Computed values

MACE-MPA-0 (machine-learned potential) gives rhombohedral barium lanthanum tin oxide BaLaSn2O6 in R32, No. 155 a conventional cell volume (hexagonal axes, 30 atoms) of 443.2 Å³.
r2SCAN meta-GGA predicts that BaZnO in I4/mmm has a cell volume V of 274.4 Å³, a number of atoms in the cell of 12 and a volume per atom of 22.87 Å³.
PET-OMat-S (machine-learned potential) predicts that monoclinic barium bismuth chloride BaBi2Cl8 in C2/m, No. 12 has a unit cell volume of 588.1 Å³ and a number of atoms in the cell of 22.
DFT (PBE) gives orthorhombic NbMo intermetallic in Cmmm, No. 65 a cell volume V (Z = 2) of 67.21 Å³.
DFT (PBEsol) gives tetragonal CrRh2Ni9 intermetallic in P4/mmm, No. 123 a volume of the unit cell of 132.2 Å³ and a number of atoms in the cell of 12.
r²SCAN+rVV10 gives C15H17ClN2O in P-1 a unit cell volume (Z = 2) of 646.6 Å³.
PET-MAD-S 1.6 (machine-learned potential) gives Sc6BiSb2S3 in C2/m a unit-cell volume of 513.2 Å³ and a number of atoms in the cell of 24.
WC predicts that Ti2NbSi2 in P4/mbm has a cell volume (10 atoms) of 151.9 Å³.